DFT results

Rh$_{4}$OsEu$_{2}$B$_{4}$ (Fmmm, No. 69) / r2SCAN / largest atomic moment 6.63 μB / magnetisation 0.99 T / size of the spin polarisation at Fermi level 59 % / lead of parallel spins over the best other order 15 meV per magnetic atom
RuCoP (Pnma, No. 62) / r2SCAN / largest atomic moment 1.03 μB / magnetisation 0.55 T / size of the spin polarisation at Fermi level 54 % / lead of parallel spins over the best other order 51 meV per magnetic atom
NiLaBa$_{2}$ (P$\bar{3}$m1, No. 164) / r2SCAN / largest atomic moment 0.19 μB / magnetisation 0.01 T / size of the spin polarisation at Fermi level 5 % / lead of parallel spins over the best other order 81.9 meV per magnetic atom
Mn$_{2}$CuF$_{6}$ (Pca2$_{1}$, No. 29) / r²SCAN+U / largest atomic moment 4.28 μB / magnetisation 1.02 T / lead of parallel spins over the best other order -37 meV per magnetic atom